First-principles data

formula, space group, method, result
Co1 Ti4, I4/m, DFT (r2SCAN), unit cell volume (10 atoms) 155.2 Å³
AuPd2Sn, P4/mmm, DFT (r2SCAN), unit cell volume 67.26 Å³; number of formula units Z 1
calcium metaantimonate (CaSb2O6), P63/mcm, DFT (r2SCAN), volume of the conventional unit cell (18 atoms) 245.2 Å³
Al4 S1 Se1 Si2, I-42m, PET-OMAD-S (machine-learned potential), volume of the conventional unit cell (16 atoms) 359.3 Å³